{"compound": "cubic ordered Mg0.75Zn0.25Te", "space_group": "P-43m", "method": "HSE06", "cell volume per atom [A^3/atom]": 32.6}
{"compound": "tetragonal Na2RaSnS4", "space_group": "I-42m", "method": "r2SCAN+rVV10", "cell volume per atom [A^3/atom]": 27.0}